Calculated properties

With r2SCAN meta-GGA, we obtain for La$_2$RhSn$_6$ (Amm2) a ħω_p of 3.59 eV, a root-mean-square Fermi velocity of 5.60 ×10⁵ m/s, a product of electrical resistivity ρ and carrier mean free path λ of 23.5 ×10⁻¹⁶ Ω m², a lowest plasma frequency ω$_p$ of 1.50 eV, a ħω_p (max) of 4.39 eV and a resistivity × MFP along the best axis of 15.4 ×10⁻¹⁶ Ω m².
Calculations on Au$_4$CuIn$_4$ (I$\bar{4}$2m) with r2SCAN meta-GGA (remark: doubtful: this method may have relaxed the cell to another structure than the given one) yield a volume of 22 Å³ per atom.